compound & space group & system & functional & result & lab value \\
\hline
monoclinic tin(IV) selenite & P2_1/c, #14 & - & r²SCAN shifted to the HSE06 gap & n∞ 1.84; ε∞ 3.38; 589 nm refractive index 1.87; zero-frequency electronic birefringence Δn(0) 0.140; 589 nm birefringence 0.149; Abbe number 36 & - \\
monoclinic Sr2Mg(BO3)2 & C2/m, #12 & - & DFT (r2SCAN) & position of the strongest infrared absorption band 1271 cm-1; intensity of the strongest IR band 2216 km/mol; sum of IR intensities 7419 km/mol; frequency of the highest polar LO mode 1388 cm-1 & - \\
monoclinic Cs2KNpO4 (cesium potassium neptunium oxide) & P2/m, #10 & - & hybrid DFT (HSE06) & calculated minimum direct band gap 2.92 eV & - \\
Al4(P2S6)3 & C2 & at 300 K & r²SCAN+rVV10 & median velocity of phonons carrying heat along the worst-conducting direction 2.2 km s⁻¹; median τph (heat carriers, lowest-κ direction) 32 ps & - \\
tetragonal Ti2FeRh5B2 (titanium iron rhodium boride) & P4/mbm, #127 & - & DFT (r2SCAN) & cell volume per atom 12.5 Å3/atom & - \\
witherite (barium carbonate) & - & negative charge carriers (e⁻) & r²SCAN + SOC & largest ratio of power factor to scattering time at 600 K 11 ×10¹⁰ W/(m K² s); largest ratio of power factor to scattering time at 900 K 19 ×10¹⁰ W/(m K² s) & - \\
cubic holmium hydride oxide & F-43m, #216 & - & DFT (r2SCAN) & ε(0) 14.7 & - \\
orthorhombic ordered CaSe0.25Te0.75 & Cmmm, #65 & - & DFT (LDA) & cell volume per atom 28.5 Å3/atom & - \\
hexagonal boron nitride & - & initial space group P63/mmc & G0W0+BSE & binding energy of the lowest Q = 0 exciton 0.920 eV; optical gap (lowest bright exciton) 5.246 eV; n(589 nm) with excitonic effects 2.128 & exciton binding energy 130 meV (hexagonal), refractive index 1.8 (hexagonal) \\
AgAuP3 & C2/m & - & DFT (r2SCAN) & avg. Bader vol. (Ag) 20.2 Å³; avg. Bader vol. (Au) 23.7 Å³; avg. Bader vol. (P) 17.9 Å³ & - \\
Cs3Rb2InBr6 & C2/m & - & r²SCAN+rVV10 & modulus of rigidity (G) 6.1 GPa; Young's modulus of elasticity 16.1 GPa; Poisson's coefficient ν 0.33; mass density 3.79 g/cm^3; inverse volume compressibility 15.6 GPa; universal elastic anisotropy (AU) 6.2 & - \\
tetragonal Mg-Ti-Sn compound MgTi2Sn & P4/mmm, #123 & - & DFT (r2SCAN) & cell volume per atom 18.6 Å3/atom & - \\
6R-tantalum diselenide & - & Cl on the Se site (site 2 of 4), substituted fraction x = 1/16 & rVV10 & substitution energy -0.93 eV & - \\
triclinic Co2FeV3(PO4)6 & P1, #1 & - & r²SCAN+U & energy above the convex hull 12 meV per atom; mass density 3.47 g/cm^3 & - \\
Zr2Ni2AlBi & I-42d & - & HSE06 + SOC & Seebeck coefficient Sa of the undoped material at 600 K -337 μV K⁻¹; Seebeck coefficient Sa of the undoped material at 900 K -262 μV K⁻¹; intrinsic Seebeck coefficient along the c axis at 600 K -390 μV K⁻¹; intrinsic Seebeck coefficient along the c axis at 900 K -322 μV K⁻¹ & - \\
tetragonal Nb-V-Mn compound NbV2Mn6 & I4/mmm, #139 & double counting: fixed, bands: r2scan, kelvin: 600 & r²SCAN+DMFT at 600 K with a fixed double counting, paramagnetic & DMFT bandgap Eg in the PM phase 0.0 eV; DMFT long-time local moment along one axis in the paramagnetic state, maximum over sites 2.17 μ_B; highest DMFT-calculated instantaneous local moment along the quantization axis 2.86 μ_B & - \\